Calculated properties

| crystal | space group | method | result |
|---|---|---|---|
| tetragonal CdPd | P4/mmm | r2SCAN meta-GGA | density 10.75 g/cc; formation energy ΔE_cp relative to the most competing phases -51 meV/atom; cohesive energy 3.05 eV per atom; total density of states (TDOS) at E_F 0.23 per eV per atom |
| Cs3KH4 | Pm-3m | GGA-PBEsol | aggregate shear-wave velocity V_S 1.587 km/s; elastic-constant Debye temperature T_D 169.9 K |